{"compound": "GaHSnSr", "space_group": "P3m1", "method": "self-consistent phonons (a learned potential corrected by r²SCAN, on DFT's structure as the potential relaxed it when warm)", "lowest temperature of dynamical stability from SCPH with an r2SCAN-corrected MLIP [K]": 0.0, "lowest cell-doubling ω_static (SCPH, 300 K, r2SCAN-corrected MLP) [cm^-1]": 51, "static frequency of the lowest Γ-point optical phonon at 300 K from SCPH with an r2SCAN-corrected potential [cm^-1]": 99, "static frequency of the softest zone-centre optic mode, when that mode is polar, from SCPH at 300 K using an r²SCAN-corrected interatomic potential [cm^-1]": 99, "minimum static SCPH frequency in the supercell at 300 K with a machine-learned potential corrected to r2SCAN [cm^-1]": 34, "S_vib (300 K, SCPH, r2SCAN-corrected MLIP) [J/(mol K)]": 126.4}
{"compound": "As2BaGe2", "space_group": "P42mc", "method": "self-consistent phonons (a learned potential corrected by r²SCAN+rVV10, on DFT's structure as the potential relaxed it when warm)", "lowest temperature of dynamical stability from SCPH with an r2SCAN-corrected MLIP [K]": 0.0, "lowest cell-doubling ω_static (SCPH, 600 K, r2SCAN-corrected MLP) [cm^-1]": 31, "static frequency of the lowest Γ-point optical phonon at 600 K from SCPH with an r2SCAN-corrected potential [cm^-1]": 48, "static frequency of the softest zone-centre optic mode, when that mode is polar, from SCPH at 600 K using an r²SCAN-corrected interatomic potential [cm^-1]": 48, "minimum static SCPH frequency in the supercell at 600 K with a machine-learned potential corrected to r2SCAN [cm^-1]": 31, "S_vib (600 K, SCPH, r2SCAN-corrected MLIP) [J/(mol K)]": 275.5}